Calculated properties

YNi3Ga2 in P-62m
functional: r²SCAN
energy width ΔE of the hyperbolic window: 0.00 eV
avg. Im ε$_{inter}$ for λ from 800 to 2500 nm: 42

rhombohedral Pd$_2$PtSn$_4$ in R$\bar{3}$m
functional: r²SCAN
energy width ΔE of the hyperbolic window: 0.00 eV
avg. Im ε$_{inter}$ for λ from 800 to 2500 nm: 29

tetragonal Pd$_2$CuBi in P4/mmm
functional: r²SCAN
energy width ΔE of the hyperbolic window: 0.00 eV
avg. Im ε$_{inter}$ for λ from 800 to 2500 nm: 45

Pd6ZnAs2 in C2/m
functional: r²SCAN
energy width ΔE of the hyperbolic window: 0.00 eV
avg. Im ε$_{inter}$ for λ from 800 to 2500 nm: 48

tetragonal Sc$_2$IO$_6$ in P4$_2$/mnm
functional: r²SCAN
energy width ΔE of the hyperbolic window: 0.24 eV
avg. Im ε$_{inter}$ for λ from 800 to 2500 nm: 0.05

Hf5Rh4Cu in P4/mmm
functional: r²SCAN
energy width ΔE of the hyperbolic window: 0.00 eV
avg. Im ε$_{inter}$ for λ from 800 to 2500 nm: 35

La2Pt4Zn3Al in P-4m2
functional: r²SCAN
energy width ΔE of the hyperbolic window: 0.00 eV
avg. Im ε$_{inter}$ for λ from 800 to 2500 nm: 47

orthorhombic BaZn$_2$Ga in Amm2
functional: r²SCAN
energy width ΔE of the hyperbolic window: 0.00 eV
avg. Im ε$_{inter}$ for λ from 800 to 2500 nm: 28

orthorhombic Y$_3$Ru$_3$Zn in Cmcm
functional: r²SCAN
energy width ΔE of the hyperbolic window: 0.00 eV
avg. Im ε$_{inter}$ for λ from 800 to 2500 nm: 38

orthorhombic BaMgAuZn$_2$ in Imm2
functional: r²SCAN
energy width ΔE of the hyperbolic window: 0.00 eV
avg. Im ε$_{inter}$ for λ from 800 to 2500 nm: 40

tetragonal Ba$_2$Cu$_4$GaGe$_3$ in P$\bar{4}$m2
functional: r²SCAN
energy width ΔE of the hyperbolic window: 0.00 eV
avg. Im ε$_{inter}$ for λ from 800 to 2500 nm: 27

tetragonal PtCuIn in P4/nmm
functional: r²SCAN
energy width ΔE of the hyperbolic window: 0.00 eV
avg. Im ε$_{inter}$ for λ from 800 to 2500 nm: 48